Calculated properties

crystal, symmetry, theory, result
Pt2IrTe6, P-31m, r2SCAN+rVV10, E above hull 0.0 meV/atom; cohesive energy 4.29 eV per atom; D(E_F) 0.18 per eV per atom; Sommerfeld parameter γ from the bare DOS at E_F 3.69 mJ/(mol K²); crystal density 10.07 g/cm^3; formation energy with SOC -0.398 eV per atom
Mg4PdZn, I422, r²SCAN, E above hull 0.0 meV/atom; cohesive energy 2.40 eV per atom; D(E_F) 0.37 per eV per atom; Sommerfeld parameter γ from the bare DOS at E_F 5.16 mJ/(mol K²); crystal density 3.94 g/cm^3
CrZn5, Cmmm, r²SCAN, E above hull 53 meV/atom; cohesive energy 1.81 eV per atom; D(E_F) 0.32 per eV per atom; Sommerfeld parameter γ from the bare DOS at E_F 4.50 mJ/(mol K²); crystal density 7.40 g/cm^3
La2Ni3PdSi4, P-4m2, r²SCAN, E above hull 12 meV/atom; cohesive energy 5.27 eV per atom; D(E_F) 0.59 per eV per atom; Sommerfeld parameter γ from the bare DOS at E_F 13.9 mJ/(mol K²); crystal density 6.73 g/cm^3
GeAsTe3, P21/m, r2SCAN+rVV10, E above hull 52 meV/atom; cohesive energy 2.91 eV per atom; D(E_F) 0.35 per eV per atom; Sommerfeld parameter γ from the bare DOS at E_F 4.10 mJ/(mol K²); crystal density 6.15 g/cm^3; formation energy with SOC 0.023 eV per atom
Ca3Co2Ge7, Cmmm, r²SCAN, E above hull 79 meV/atom; cohesive energy 3.94 eV per atom; D(E_F) 0.49 per eV per atom; Sommerfeld parameter γ from the bare DOS at E_F 13.9 mJ/(mol K²); crystal density 5.54 g/cm^3
Sc4Co3Zn, P4/mmm, r²SCAN, E above hull 24 meV/atom; cohesive energy 4.29 eV per atom; D(E_F) 0.56 per eV per atom; Sommerfeld parameter γ from the bare DOS at E_F 10.48 mJ/(mol K²); crystal density 5.33 g/cm^3
Hf4O, R-3, r²SCAN, E above hull 3 meV/atom; cohesive energy 6.84 eV per atom; D(E_F) 0.23 per eV per atom; Sommerfeld parameter γ from the bare DOS at E_F 2.70 mJ/(mol K²); crystal density 13.32 g/cm^3; formation energy with SOC -1.180 eV per atom
Li3MgHg2, P-3m1, r²SCAN, E above hull 0.0 meV/atom; cohesive energy 1.56 eV per atom; D(E_F) 0.29 per eV per atom; Sommerfeld parameter γ from the bare DOS at E_F 4.08 mJ/(mol K²); crystal density 6.78 g/cm^3; formation energy with SOC -0.370 eV per atom
MgPd3Pt2, P21/m, r²SCAN, E above hull 49 meV/atom; cohesive energy 4.58 eV per atom; D(E_F) 0.89 per eV per atom; Sommerfeld parameter γ from the bare DOS at E_F 12.54 mJ/(mol K²); crystal density 13.44 g/cm^3; formation energy with SOC -0.345 eV per atom
UMoB4, Cmmm, r²SCAN, E above hull 4 meV/atom; D(E_F) 0.44 per eV per atom; Sommerfeld parameter γ from the bare DOS at E_F 6.24 mJ/(mol K²); crystal density 9.89 g/cm^3; formation energy with SOC -0.598 eV per atom
YHf2B6, P6/mmm, r²SCAN, E above hull 33 meV/atom; cohesive energy 6.90 eV per atom; D(E_F) 0.16 per eV per atom; Sommerfeld parameter γ from the bare DOS at E_F 3.33 mJ/(mol K²); crystal density 8.92 g/cm^3; formation energy with SOC -0.897 eV per atom